First-principles data

Sn$_2$CO$_2$ (space group I$\bar{4}$m2) | PBE+D3(BJ) | unit cell volume 144.8 Å³ | number of atoms in the cell 10 | volume per atom 14.48 Å³
Na$_2$ScSbS$_4$ (space group P2/m) | r2SCAN+D3(BJ)-ATM | conventional cell volume 168.7 Å³ | number of atoms in the cell 8 | volume per atom 21.09 Å³